DFT (r2SCAN) gives SrAgPuS3 (Cmcm) a band center ε_3p − E_VBM of occupied S states of -3.11 eV. DFT (r2SCAN) predicts that CaNi2Sb2 (I4/mmm) has a cell parameter a of 4.343 angstrom, a unit-cell edge length c of 10.71 angstrom, a density of 6.593 g/cm3, a mean NN distance of 2.671 angstrom and a shortest Ni nearest-neighbor distance of 2.489 angstrom. r²SCAN+rVV10 gives Ba2InTiSe5 (Cmc21) a T_MF of 95 K and a bandwidth of spin-wave excitations of 97 meV. r²SCAN+rVV10 with HSE06 band edges gives a vacant Cd site (Va_{Cd}) in CdHg3S4 (I-42m, no. 121) (remark: further charges may be stable) a (+4/+2) defect level above the top of the valence band of 0.27 eV, a (+4/+2) defect level below the bottom of the conduction band of 0.55 eV, a (+2/0) defect level above the top of the valence band of 0.53 eV, a (+2/0) defect level below the bottom of the conduction band of 0.29 eV, a (0/−2) defect level above the top of the valence band of 0.64 eV and a (0/−2) defect level below the bottom of the conduction band of 0.18 eV. HSE06+SOC gives AlZnIrTi (F-43m, no. 216) a Seebeck coefficient at zero doping and T = 600 K of 167 μV/K and a Seebeck coefficient at zero doping and T = 900 K of 118 μV/K. DFT (r2SCAN) gives a (110) film of Pt3Pd2 (about 8 Å thick ({100} on the underlying cubic axes), with Ni for the outermost Pd) (remark: doubtful) an E_vac − E_F of 5.26 eV. r²SCAN+rVV10 predicts that Ga2CdCl8 (C2/m, no. 12) has a b-axis hole mass m_h,b of 2.3 mₑ, a m_h* at 12° from [101] of 9.8 mₑ and a m_h* at 27° from [10−1] of 11 mₑ. r²SCAN+rVV10 predicts that BaLaNi2Sb2 (P-3m1) has a barium electric field gradient (V_zz) of -7.90 ×10²¹ V/m², a η_Q(Ba) of 0.00, a Ba NQCC (absolute value) of 45.1 MHz, a highest ν_NQR(Ba) of 22.6 MHz, a lanthanum electric field gradient (V_zz) of -2.94 ×10²¹ V/m² and a η_Q(La) of 0.00. r²SCAN with HSE06 band edges predicts that TiB2 on top of AlGaAs2(001) (remark: this method failed a lab check: a barrier's change between two contacts on one III–V crystal; this method failed a lab check: a barrier's change between two nitrides or other such compounds on Si or Ge) has a Schottky barrier height for electrons of 0.86 eV and a Schottky barrier height for holes of 0.88 eV. DFT (r2SCAN) gives the (10-10) facet of In2Au3 (P-3m1, no. 164) (a half layer of Au termination above AuIn) a Δz of surface Au (positive away from the slab center) of -0.36 angstrom. r²SCAN with HSE06 band edges gives a substitutional Ti impurity at the Ta site (Ti_{Ta}) in Ta2BaO6 (P-31m, no. 162) (remark: further charges may be stable) an E_ZPL (electron capture, initial charge 0) of 4.90 eV, a structural relaxation energy after a defect of charge 0 captures an electron of 1.64 eV, a mean phonon energy ħω for electron capture at q = 0 of 56 meV, a lower bound to the Huang-Rhys S factor for electron capture at a centre in charge state 0 of 29.4 and an emission peak energy for radiative electron capture in charge state 0 of 3.26 eV. DFT-LDA gives Sr6Pt2Au (P-31m) a calculated VBM–CBM gap of 0.00 eV. r²SCAN+U gives PuScSrO6 (P-31c, no. 163) a convex hull distance ΔE_hull of 74 meV per atom and a density of 5.73 g/cm3. r²SCAN+rVV10 predicts that Hf3Si2(110) deposited on LaCu2(0001) has a work of separation of 3.82 J/m2, a shortest distance across the interface of 2.22 angstrom and a contact potential difference Φ(Hf3Si2) − Φ(LaCu2) of 0.148 eV. DFT (r2SCAN) predicts that EuPdIn (Pnma) (remark: metallic, and in good metals electrons carry most of the heat) has a bulk modulus divided by modulus of rigidity of 2.84, a v_l of 3.35 km/s, a sound velocity v_T (shear mode) of 1.64 km/s, an average sound velocity of 1.84 km/s, a Θ_D of 191 K and a κ_min of 0.45 W m-1 K-1. DFT (r2SCAN) predicts that GaNa3S3 (P2_1/c, no. 14) has a per-atom electron population of the occupied Ga(4s) states of 0.9, a band center ε_4s − E_VBM of occupied Ga states of -7.06 eV, a per-atom electron population of the occupied Ga(4p) states of 1.8, a per-atom electron population of the occupied S(3p) states of 5.0 and a band center ε_3p − E_VBM of occupied S states of -1.22 eV. hybrid DFT (HSE06) predicts that the (121) surface of Sr4Te3S (P2/c) (ending in Sr over Sr2Te3S, from the bulk band edges) has a CBM depth below vacuum of 2.33 eV. DFT (r2SCAN) gives YbTe3O8 (P-1, no. 2) a first-neighbor distance r(Te–O) of 1.88 angstrom and a first-neighbor distance r(Yb–O) of 2.34 angstrom. r²SCAN+rVV10 with HSE06 band edges gives NbB2(10-11) on a HgCdTe2(100) [zincblende (110)] substrate (remark: this method failed a lab check: a barrier's change between two metals on one substrate) a Schottky barrier height for electrons of -0.361 eV and a Schottky barrier height for holes of 0.794 eV. DFT (r2SCAN) gives WHfCaO6 (P-31c, no. 163) (remark: without LO-TO splitting) a top zone-centre optical mode of 791 cm⁻¹. DFT (PBEsol) predicts that SrCaSb2O4Cl2 (Amm2) has a formation energy of -2.15 eV per atom. hybrid DFT (HSE06) predicts that PaBa2KSe5 (Immm, no. 71) has a calculated VBM–CBM gap of 1.91 eV. DFT (r2SCAN) gives Au5Ba (P6/mmm, no. 191) an unscreened intraband plasma energy of 5.60 eV, a minimum unscreened plasma energy over polarizations of 4.50 eV, an energy of the lowest plasmon mode of 9.68 eV, a plasmonic quality factor −ε_1/ε_2 at 633 nm of 0.47, a solar absorptance at zero transmittance of 36 % and a daylight transmittance of a 10 nm film of 46 %. DFT (r2SCAN) gives Si2SeO3 (C2) an atomic volume of 17.5 Å^3/atom. DFT (r2SCAN) predicts that CsSb2F11 (P2_1/c, no. 14) has a cesium electric field gradient (V_zz) of 4.45 ×10²¹ V/m², a η_Q(Cs) of 0.48, a Cs NQCC (absolute value) of 0.369 MHz and a highest ν_NQR(Cs) of 0.077 MHz. r²SCAN with HSE06 band edges predicts that a-ZrO2 with a Cd3Rh overlayer (remark: a learned potential made the glass; doubtful) has a Schottky barrier height for holes of 4.036 eV. DFT (PBEsol) predicts that ZrO2 (P42/nmc) has a lowest optical phonon frequency at Γ (imaginary shown as negative) of 117.7 cm⁻¹, a directionally averaged lattice thermal conductivity κ_L at 300 K of 5.631 W m-1 K-1, a phonon thermal conductivity along the c-axis at 300 K of 4.426 W m-1 K-1 and a κ_l,avg (300 K, no isotope scattering) of 5.652 W m-1 K-1. Experimentally, it has a thermal conductivity of 2.5 W/(m K) (tetragonal, ceramic, 293 K, Y2O3-stabilised (Y-TZP)) and a thermal conductivity of 2.3 W/(m K) (TZP ceramic). HSE06+SOC predicts that holes in AlPtTa (F-43m, no. 216) has a 900 K Seebeck coefficient when doped to 1e+18 carriers per cubic centimeter of 664 μV/K, a 900 K Seebeck coefficient when doped to 1e+19 carriers per cubic centimeter of 512 μV/K, a 900 K Seebeck coefficient when doped to 1e+20 carriers per cubic centimeter of 315 μV/K and a 900 K Seebeck coefficient when doped to 1e+21 carriers per cubic centimeter of 133 μV/K. HSE06+SOC gives holes in MgBaH4 (Cmcm, no. 63) a 300 K Seebeck coefficient when doped to 1e+18 carriers per cubic centimeter of 418 μV/K, a 300 K Seebeck coefficient when doped to 1e+19 carriers per cubic centimeter of 226 μV/K and a 300 K Seebeck coefficient when doped to 1e+20 carriers per cubic centimeter of 77 μV/K. DFT (r2SCAN) gives ErPdSn (P-62m) (remark: metallic, and in good metals electrons carry most of the heat) a bulk modulus divided by modulus of rigidity of 2.21, a v_l of 4.09 km/s, a sound velocity v_T (shear mode) of 2.17 km/s, an average sound velocity of 2.43 km/s, a Θ_D of 261 K and a κ_min of 0.61 W m-1 K-1. DFT (r2SCAN) gives SnGaSr4 (C2/c, no. 15) a formation energy of -0.48 eV per atom. rVV10 predicts that a 2D slab of Bi2InSe4 (R-3m, no. 166) (2 layers thick) has a cleaving energy of 0.43 J/m2.